DFT results

When the 237Np Mössbauer spectrum of Rb2Np(PO4)2 [P-3] is calculated with r2SCAN, the isomer shift against NpAl2 (Np) is -7 mm/s.
We ran r2SCAN on the 237Np Mössbauer spectrum of Ra3Np2N6 [I4/mmm] and found that its isomer shift against NpAl2 (Np) is -52 mm/s.
We ran r2SCAN+rVV10 on the 237Np Mössbauer spectrum of PbHgNpBr6 [P-31c] and found that its isomer shift against NpAl2 (Np) is 1 mm/s.
When the 237Np Mössbauer spectrum of NpScK2S4 [P2/m, no. 10] is calculated with r2SCAN+rVV10, the isomer shift against NpAl2 (Np) is 18 mm/s.
When the 237Np Mössbauer spectrum of NaInNpBr6 [P-31c] is calculated with r2SCAN, the isomer shift against NpAl2 (Np) is -1 mm/s.
We ran r2SCAN on the 237Np Mössbauer spectrum of Rb2Sr2NpO6 [C2/m] and found that its isomer shift against NpAl2 (Np) is -60 mm/s.